Simulation summary

Nb3V8W in P3m1
functional: DFT-r2SCAN
permittivity at 633 nm (ε1): 3.9
permittivity at 633 nm (ε2): 40

Ni2IrSe4 in Imma
functional: DFT-HSE06
sizes of the largest moments within atomic spheres (Ni): 1.27 μB
sizes of the largest moments within atomic spheres (Ir): 0.15 μB

Ca4TiSn3 in I4/mcm
functional: a learned potential, on a structure that the potential relaxed and DFT didn't
volume by a learned potential, on a structure that it relaxed and DFT didn't: 27.26 Å³ per atom
formation energy by a learned potential, on a structure that it relaxed and DFT didn't: -0.625 eV per atom
energy above rivals by a learned potential, on a structure that it relaxed and DFT didn't: 32 meV per atom

silicon oxide phosphate (Si5O(PO4)6) in R-3, F_{O}, 18f (0.06, 0.21, 0.96), growth conditions giving the lowest defect formation energy
functional: r2SCAN with HSE06 band edges
formation energy with Fermi level in mid gap: 1.35 eV